r2SCAN+rVV10 run on BaPt2 (P6/mmm, no. 191) finished: volume of the unit cell = 76.20 Å³, number of atoms in the cell = 3
PBE run on SnGeSe2 (Cm, no. 8) finished: volume of the unit cell = 206.1 Å³, number of formula units Z = 2, volume per atom = 25.76 Å³
HSE06 run on CaMg28PdCr2O32 (Fmm2, no. 42) finished: volume of the unit cell (Z = 4) = 2460 Å³
vdW-DF3-opt2 run on GaAl2PAs2 (Immm, no. 71) finished: volume of the unit cell (12 atoms) = 216.8 Å³
r2SCAN+U run on ZnFeGaO4 (Imma) finished: volume of the unit cell (28 atoms) = 295.7 Å³, volume per atom = 10.56 Å³
HSE06 run on Ti6InSn2 (P-62m, no. 189) finished: volume of the unit cell (Z = 1) = 168.7 Å³
LAK run on GaN (gallium mononitride) (P42/mnm, no. 136) finished: volume of the unit cell (Z = 4) = 98.53 Å³
r2SCAN+rVV10 run on Al2TeS2 (I41md, no. 109) finished: volume of the unit cell (20 atoms) = 503.4 Å³
HSEsol run on BaPtF6 (barium hexafluoridoplatinate(IV)) (R-3, no. 148) finished: volume of the unit cell (hexagonal axes, 24 atoms) = 336.0 Å³
r2SCAN+U+rVV10 run on Tl2W2O7 (P21/c, no. 14) finished: volume of the unit cell = 329.3 Å³, number of formula units Z = 2
r2SCAN+D4 run on NbBr2Cl2 (Cm, no. 8) finished: volume of the unit cell = 553.2 Å³, number of formula units Z = 4
SevenNet-0 (machine-learned potential) run on VTiCN (P4/mmm, no. 123) finished: volume of the unit cell = 38.22 Å³, number of formula units Z = 1, volume per atom = 9.556 Å³